First-principles data

Compound; Space group; Theory; Result
EuYbSi4N7; P63mc, #186; DFT (r2SCAN); "largest local spin moment inside an integration sphere 6.72 μ_B; average spin splitting in the highest 1 eV of occupied states 0.004 eV; avg. spin splitting (CBM to CBM + 1 eV) 0.001 eV"
Na2Co5Mo4O16Cl4; P-1, #2; r2SCAN+U; "avg. Bader vol. (Na) 9.8 Å3; avg. Bader vol. (Co) 9.5 Å3; avg. Bader vol. (Mo) 10.9 Å3; avg. Bader vol. (O) 15.2 Å3; avg. Bader vol. (Cl) 30.3 Å3"
palladium silver antimonide (Pd8AgSb2); Immm, #71; DFT (r2SCAN); "real part of the dielectric function at 633 nm -8.7; imaginary part of the dielectric function at 633 nm 19"
CeRhAsN; P4/nmm, #129; DFT (r2SCAN); "unscreened plasma frequency 2.50 eV; Fermi velocity vF (rms) 2.60 ×10⁵ m/s; bulk resistivity × electron mean free path 21.6 ×10⁻¹⁶ Ω m²; smallest intraband plasma frequency 0.72 eV; largest principal plasma frequency 3.02 eV; resistivity scaling figure of merit ρλ for the best axis 14.9 ×10⁻¹⁶ Ω m²"